According to r²SCAN, Ti2Co2PdAl5 (P4/mbm) has an unscreened Drude plasma energy of 3.05 eV, a smallest principal Drude plasma energy ħω_p of 2.98 eV, a lowest volume plasmon energy Ep of 17.06 eV, a LSPR quality factor −ε′/ε″ (λ = 633 nm) of 0.11, a solar-weighted absorptance of an optically thick sample of 42 % and a visible light transmittance of a 10 nm film of 25 %.
According to r²SCAN, Pd8AsTe2 (C2/m, monoclinic) has an unscreened Drude plasma energy of 3.78 eV, a smallest principal Drude plasma energy ħω_p of 2.64 eV, a lowest volume plasmon energy Ep of 12.82 eV, a LSPR quality factor −ε′/ε″ (λ = 633 nm) of 0.12, a solar-weighted absorptance of an optically thick sample of 43 % and a visible light transmittance of a 10 nm film of 30 %.
According to r²SCAN, ZnAuSc2 (Fm-3m, cubic) has an unscreened Drude plasma energy of 4.79 eV, a lowest volume plasmon energy Ep of 12.72 eV, a solar-weighted absorptance of an optically thick sample of 47 %, a visible light transmittance of a 10 nm film of 43 % and an average imaginary part of the interband relative permittivity (800–2500 nm) of 16.
According to r²SCAN, PtNb4 (C2/m, monoclinic) has an unscreened Drude plasma energy of 4.92 eV, a smallest principal Drude plasma energy ħω_p of 4.72 eV, a lowest volume plasmon energy Ep of 12.29 eV, a LSPR quality factor −ε′/ε″ (λ = 633 nm) of 0.29, a solar-weighted absorptance of an optically thick sample of 31 % and a visible light transmittance of a 10 nm film of 14 %.
At the r²SCAN level, Zn16CuSc2 (R3m, rhombohedral) shows an unscreened Drude plasma energy of 3.99 eV, a lowest volume plasmon energy Ep of 12.75 eV, a solar-weighted absorptance of an optically thick sample of 36 %, a visible light transmittance of a 10 nm film of 19 %, a hyperbolic window width of 0.00 eV and an average imaginary part of the interband relative permittivity (800–2500 nm) of 48.
According to r²SCAN, La2Ni2Ge (C2/c) has an unscreened Drude plasma energy of 1.81 eV, a smallest principal Drude plasma energy ħω_p of 1.43 eV, a lowest volume plasmon energy Ep of 13.05 eV, a solar-weighted absorptance of an optically thick sample of 44 %, a visible light transmittance of a 10 nm film of 20 % and a hyperbolic window width of 0.00 eV.
According to r2SCAN+rVV10, CuNiBa2Sb2 (P-6m2, hexagonal) has an unscreened Drude plasma energy of 2.82 eV, a smallest principal Drude plasma energy ħω_p of 0.22 eV, a lowest volume plasmon energy Ep of 11.16 eV, a solar-weighted absorptance of an optically thick sample of 61 %, a visible light transmittance of a 10 nm film of 44 % and a hyperbolic window width of 0.27 eV.
At the r²SCAN level, HgMgAcH (P4/nmm, tetragonal) shows an unscreened Drude plasma energy of 4.73 eV, a smallest principal Drude plasma energy ħω_p of 3.09 eV, a lowest volume plasmon energy Ep of 8.94 eV, a solar-weighted absorptance of an optically thick sample of 41 %, a visible light transmittance of a 10 nm film of 24 % and a hyperbolic window width of 0.00 eV.
According to r²SCAN, Ru2Sr2BP2 (C2/m, monoclinic) has an unscreened Drude plasma energy of 3.40 eV, a smallest principal Drude plasma energy ħω_p of 1.51 eV, a lowest volume plasmon energy Ep of 15.72 eV, a solar-weighted absorptance of an optically thick sample of 57 %, a visible light transmittance of a 10 nm film of 38 % and a hyperbolic window width of 0.33 eV.
According to r²SCAN, DyCu4Ag (F-43m) has an unscreened Drude plasma energy of 3.58 eV, a lowest volume plasmon energy Ep of 10.23 eV, a LSPR quality factor −ε′/ε″ (λ = 633 nm) of 0.10, a solar-weighted absorptance of an optically thick sample of 36 %, a visible light transmittance of a 10 nm film of 24 % and an average imaginary part of the interband relative permittivity (800–2500 nm) of 38.
According to r²SCAN, HoNiGa (Pnma) has an unscreened Drude plasma energy of 3.60 eV, a smallest principal Drude plasma energy ħω_p of 2.91 eV, a lowest volume plasmon energy Ep of 14.43 eV, a LSPR quality factor −ε′/ε″ (λ = 633 nm) of 0.13, a solar-weighted absorptance of an optically thick sample of 40 % and a visible light transmittance of a 10 nm film of 28 %.
At the r²SCAN level, Ca2Zn4InGe3 (P-4m2) shows an unscreened Drude plasma energy of 4.50 eV, a smallest principal Drude plasma energy ħω_p of 1.30 eV, a lowest volume plasmon energy Ep of 13.40 eV, a solar-weighted absorptance of an optically thick sample of 44 %, a visible light transmittance of a 10 nm film of 21 % and a hyperbolic window width of 0.57 eV.
At the r²SCAN level, Ni3RhGa4 (R3) shows an unscreened Drude plasma energy of 4.07 eV, a smallest principal Drude plasma energy ħω_p of 3.93 eV, a lowest volume plasmon energy Ep of 17.83 eV, a solar-weighted absorptance of an optically thick sample of 46 %, a visible light transmittance of a 10 nm film of 24 % and a hyperbolic window width of 0.00 eV.
According to r²SCAN, Ga3Cu11 (Amm2, orthorhombic) has an unscreened Drude plasma energy of 7.27 eV, a smallest principal Drude plasma energy ħω_p of 6.05 eV, a lowest volume plasmon energy Ep of 13.53 eV, a LSPR quality factor −ε′/ε″ (λ = 633 nm) of 2.6, a solar-weighted absorptance of an optically thick sample of 21 % and a visible light transmittance of a 10 nm film of 45 %.
At the r²SCAN level, SnPt2MgSr (I-4m2, tetragonal) shows an unscreened Drude plasma energy of 5.13 eV, a smallest principal Drude plasma energy ħω_p of 4.66 eV, a lowest volume plasmon energy Ep of 12.29 eV, a LSPR quality factor −ε′/ε″ (λ = 633 nm) of 0.82, a solar-weighted absorptance of an optically thick sample of 38 % and a visible light transmittance of a 10 nm film of 46 %.
According to r²SCAN, Pt2IrRh (P4/nmm, tetragonal) has an unscreened Drude plasma energy of 6.86 eV, a smallest principal Drude plasma energy ħω_p of 5.70 eV, a LSPR quality factor −ε′/ε″ (λ = 633 nm) of 0.97, a solar-weighted absorptance of an optically thick sample of 18 %, a visible light transmittance of a 10 nm film of 12 % and a hyperbolic window width of 0.00 eV.
According to r²SCAN, RhNiAs (Pnma, orthorhombic) has an unscreened Drude plasma energy of 2.88 eV, a smallest principal Drude plasma energy ħω_p of 2.70 eV, a lowest volume plasmon energy Ep of 22.42 eV, a solar-weighted absorptance of an optically thick sample of 46 %, a visible light transmittance of a 10 nm film of 23 % and a hyperbolic window width of 0.00 eV.
At the r²SCAN level, Sc2MgZr2 (P-3m1) shows an unscreened Drude plasma energy of 2.49 eV, a smallest principal Drude plasma energy ħω_p of 0.91 eV, a lowest volume plasmon energy Ep of 9.62 eV, a LSPR quality factor −ε′/ε″ (λ = 633 nm) of 0.18, a solar-weighted absorptance of an optically thick sample of 38 % and a visible light transmittance of a 10 nm film of 21 %.
According to r²SCAN, LiY4ZnAl2 (R-3m) has an unscreened Drude plasma energy of 2.50 eV, a lowest volume plasmon energy Ep of 12.59 eV, a solar-weighted absorptance of an optically thick sample of 47 %, a visible light transmittance of a 10 nm film of 24 %, a hyperbolic window width of 0.00 eV and an average imaginary part of the interband relative permittivity (800–2500 nm) of 27.
According to r2SCAN+rVV10, RhLa2S (Cmcm, orthorhombic) has an unscreened Drude plasma energy of 3.57 eV, a smallest principal Drude plasma energy ħω_p of 1.22 eV, a lowest volume plasmon energy Ep of 11.75 eV, a solar-weighted absorptance of an optically thick sample of 47 %, a visible light transmittance of a 10 nm film of 37 % and a hyperbolic window width of 0.00 eV.
According to r²SCAN, ScMgRhGa (F-43m) has an unscreened Drude plasma energy of 5.98 eV, a lowest volume plasmon energy Ep of 13.69 eV, a LSPR quality factor −ε′/ε″ (λ = 633 nm) of 0.29, a solar-weighted absorptance of an optically thick sample of 37 %, a visible light transmittance of a 10 nm film of 44 % and an average imaginary part of the interband relative permittivity (800–2500 nm) of 33.
According to r²SCAN, Ga2PtSr (Cmcm, orthorhombic) has an unscreened Drude plasma energy of 4.46 eV, a smallest principal Drude plasma energy ħω_p of 3.65 eV, a lowest volume plasmon energy Ep of 12.71 eV, a LSPR quality factor −ε′/ε″ (λ = 633 nm) of 0.45, a solar-weighted absorptance of an optically thick sample of 41 % and a visible light transmittance of a 10 nm film of 36 %.
According to r²SCAN, Mn3ScC2 (Amm2, orthorhombic) has an unscreened Drude plasma energy of 2.94 eV, a smallest principal Drude plasma energy ħω_p of 2.36 eV, a lowest volume plasmon energy Ep of 15.59 eV, a solar-weighted absorptance of an optically thick sample of 50 %, a visible light transmittance of a 10 nm film of 25 % and a hyperbolic window width of 0.00 eV.
According to r²SCAN, Zn2AgMg4Sr (R-3m, rhombohedral) has an unscreened Drude plasma energy of 5.42 eV, a smallest principal Drude plasma energy ħω_p of 3.48 eV, a lowest volume plasmon energy Ep of 9.98 eV, a LSPR quality factor −ε′/ε″ (λ = 633 nm) of 1.0, a solar-weighted absorptance of an optically thick sample of 24 % and a visible light transmittance of a 10 nm film of 24 %.
According to r²SCAN, Pt2ZrCa (P4/mmm, tetragonal) has an unscreened Drude plasma energy of 5.13 eV, a smallest principal Drude plasma energy ħω_p of 4.59 eV, a lowest volume plasmon energy Ep of 12.23 eV, a LSPR quality factor −ε′/ε″ (λ = 633 nm) of 0.31, a solar-weighted absorptance of an optically thick sample of 42 % and a visible light transmittance of a 10 nm film of 38 %.
At the r²SCAN level, AgSe3 (I4/mmm) shows an unscreened Drude plasma energy of 6.21 eV, a smallest principal Drude plasma energy ħω_p of 2.35 eV, a lowest volume plasmon energy Ep of 18.69 eV, a LSPR quality factor −ε′/ε″ (λ = 633 nm) of 0.35 and a solar-weighted absorptance of an optically thick sample of 20 %.
At the r²SCAN level, ScPdZn11 (C2/m) shows an unscreened Drude plasma energy of 5.29 eV, a smallest principal Drude plasma energy ħω_p of 5.02 eV, a lowest volume plasmon energy Ep of 12.56 eV, a LSPR quality factor −ε′/ε″ (λ = 633 nm) of 0.35, a solar-weighted absorptance of an optically thick sample of 32 % and a visible light transmittance of a 10 nm film of 23 %.
At the r²SCAN level, Zn3Mg3Ca (P2_1/m, monoclinic) shows an unscreened Drude plasma energy of 4.76 eV, a smallest principal Drude plasma energy ħω_p of 3.94 eV, a lowest volume plasmon energy Ep of 10.87 eV, a LSPR quality factor −ε′/ε″ (λ = 633 nm) of 0.69, a solar-weighted absorptance of an optically thick sample of 25 % and a visible light transmittance of a 10 nm film of 21 %.
According to r²SCAN, Al2Ag2Ca (I4/mmm, tetragonal) has an unscreened Drude plasma energy of 6.65 eV, a smallest principal Drude plasma energy ħω_p of 5.66 eV, a lowest volume plasmon energy Ep of 11.24 eV, a LSPR quality factor −ε′/ε″ (λ = 633 nm) of 0.72, a solar-weighted absorptance of an optically thick sample of 26 % and a visible light transmittance of a 10 nm film of 33 %.